Ag2Zn2AlGaSe6 [P1] by DFT-PBEsol => cell volume 283.1 Å³, number of atoms in the cell 12
LaNbO4 (lanthanum niobate) [I4_1/amd] by WC => unit cell volume 393.3 Å³, number of formula units Z 4
NaHF2 [R-3m] by DFT-r2SCAN => cell volume (hexagonal axes) 139.4 Å³, number of atoms in the cell 12
Nd2W2C3 [C2/m] by DFT-r2SCAN => cell volume V (Z = 2) 222.7 Å³, volume per atom 15.91 Å³
YCuSSe [Cmm2] by DFT-PBEsol => conventional cell volume 337.5 Å³, number of formula units Z 4
RaF2 [Fm-3m] by DFT-PBEsol => volume of the conventional unit cell 253.7 Å³, number of atoms in the cell 12, volume per atom 21.14 Å³
SnCdS2 [P4/mmm] by rev-vdW-DF2 => unit cell volume 89.62 Å³, number of formula units Z 1
SrCaNI [P-3m1] by r2SCAN+rVV10+SOC => unit cell volume 195.5 Å³, number of atoms in the cell 8
α-NaOH [Cmcm] by DFT-PBEsol => cell volume 124.1 Å³, number of formula units Z 4, volume per atom 10.34 Å³
LiTaN2 [I4_1/amd] by DFT-r2SCAN => conventional cell volume 160.6 Å³, number of formula units Z 4
RbHg3Cd3GeAs3S12 [R3] by DFT-r2SCAN => cell volume (hexagonal axes, Z = 3) 1807 Å³
Sc3MoRu4 [P4/mmm] by LAK => unit cell volume 133.3 Å³, number of formula units Z 1, volume per atom 16.67 Å³
Pd2ZnSi [Cmcm] by DFT-r2SCAN => unit cell volume 227.7 Å³, number of atoms in the cell 16
rammelsbergite (nickel diarsenide) [Pnnm] by DFT (LDA) => unit cell volume (Z = 2) 95.08 Å³, volume per atom 15.85 Å³
Sn2PtS6 [C2/m] by PET-OMat-S+D3(BJ) (machine-learned potential) => cell volume 372.9 Å³, number of formula units Z 2
SiGe [P3m1] by DFT-r2SCAN => volume of the conventional unit cell 170.5 Å³, number of formula units Z 4, volume per atom 21.31 Å³
NaGaSi2N4 [I-4] by DFT-HSE06 => cell volume 169.0 Å³, number of formula units Z 2
Al5In3Ga2As10 [Pm] by DFT-r2SCAN => unit cell volume (20 atoms) 487.9 Å³
La2FeRhSi4 [Pm] by MACE-MPA-0 (machine-learned potential) => cell volume (Z = 1) 148.7 Å³, volume per atom 18.59 Å³
Ba3Pt2Au3 [Cmcm] by DFT-r2SCAN => volume of the unit cell (32 atoms) 924.8 Å³
Sc5AlN6 [C2/m] by DFT-PBEsol => unit-cell volume (24 atoms) 257.2 Å³, volume per atom 10.72 Å³
Cs2SnBr5F [I4mm] by r2SCAN+rVV10 => conventional cell volume (Z = 2) 606.8 Å³
KAuTe [Pmma] by rev-vdW-DF2 => unit cell volume 214.0 Å³, number of formula units Z 2
PtGe (platinum monogermanide) [P2_13] by DFT-r2SCAN => unit cell volume (Z = 4) 131.9 Å³, volume per atom 16.49 Å³
KPbAs [P6_3/mmc] by MACE-MPA-0 (machine-learned potential) => conventional cell volume (Z = 2) 215.0 Å³, volume per atom 35.84 Å³
BaTaO3 [Pm-3m] by DFT-PBEsol => cell volume 67.66 Å³, number of atoms in the cell 5, volume per atom 13.53 Å³
BaSr2S3 [Immm] by DFT-HSE06 => unit cell volume 371.0 Å³, number of atoms in the cell 12
MgBi2O6 [P42/mnm] by DFT-r2SCAN => unit-cell volume 229.7 Å³, number of formula units Z 2, volume per atom 12.76 Å³
Pd4Ag [Immm] by MACE-MPA-0 (machine-learned potential) => unit cell volume 159.9 Å³, number of formula units Z 2, volume per atom 15.99 Å³
Fe4InAlB4 [Cmmm] by PET-OMat-S (machine-learned potential) (remark: not the ground state) => cell volume V (20 atoms) 195.9 Å³
Sr2MnInTe5 [Cmc2_1] by r2SCAN+rVV10 => unit-cell volume (Z = 4) 1201 Å³, volume per atom 33.37 Å³
SnTeS4 [C2/m] by HSE06+D3 => unit cell volume 292.5 Å³, number of atoms in the cell 12